Within r2SCAN, Ba2HfZrN4 (P4mm) is found to have an atomic volume of 18.1 Å³/atom.